Simulation summary

Within PBE0, indium on the hafnium site (In_Hf) in ferroelectric orthorhombic HfO₂ (remark: some electrons of In_Hf(-3) may be the host's own; the host may rearrange around In_Hf(-3)) is found to have a (−3/−1) charge transition level above the VBM of 6.04 eV.